{"formula": "Li6Sr3Pb5", "sg": "Immm", "xc": "DFT (r2SCAN)", "average Bader volume of Li [Å^3]": 4.2, "average Bader volume of Sr [Å^3]": 22.5, "average Bader volume of Pb [Å^3]": 54.2}
{"formula": "CrCoRbF6", "sg": "C2/m, monoclinic", "xc": "r2SCAN+U shifted to the HSE06 gap", "refractive index n for 589 nm light polarised at 7° to the c axis": 1.50, "refractive index at 589 nm nearly normal to the bc plane": 1.52, "real part of the refractive index for E ∥ b at 589 nm": 1.52}
{"formula": "B-type Sc2O3", "sg": "C2/m", "case": "S on O's site, site 2a at 0 0 0, in the growth that favours it most", "xc": "r2SCAN with HSE06 band edges", "remark": "further charges may be stable", "defect formation energy of the 0 charge state for EF at the valence band edge [eV]": 1.80}
{"formula": "Al3Ni2CoHf3", "sg": "P-62m, hexagonal", "xc": "DFT (r2SCAN)", "N(EF) [per eV per atom]": 0.54}
{"formula": "Ti13ScN16", "sg": "P4/mmm, tetragonal", "xc": "DFT (r2SCAN)", "net spin moment [μB per atom]": 0.00}
{"formula": "stannite-type ZnCu2GeTe4", "xc": "MACE-MPA-0 (machine-learned potential)", "lowest Γ-point phonon frequency excluding acoustic modes (imaginary reported as negative) [cm-1]": 50.96}
{"formula": "SrPt3Zn2", "sg": "P6/mmm", "xc": "DFT (r2SCAN)", "Drude plasma frequency [eV]": 5.38, "rms Fermi velocity ⟨v_F²⟩^(1/2) [×10⁵ m/s]": 7.85, "ρ0 × λ [×10⁻¹⁶ Ω m²]": 14.0, "minimum plasma frequency [eV]": 3.85, "highest plasma frequency ωp in any direction [eV]": 7.57, "resistivity × MFP along the best axis [×10⁻¹⁶ Ω m²]": 8.07}
{"formula": "CoWTi2", "sg": "P4/mmm, tetragonal", "xc": "DFT (r2SCAN)", "electric field gradient Vzz at Ti [×10²¹ V/m²]": 1.04, "EFG asymmetry parameter η at the Ti site": 0.00, "Ti quadrupolar coupling constant CQ (absolute value) [MHz]": 6.20, "highest zero-field quadrupole resonance frequency of the Ti nuclei [MHz]": 1.33, "electric field gradient Vzz at W [×10²¹ V/m²]": 16.5, "EFG asymmetry parameter η at the W site": 0.00}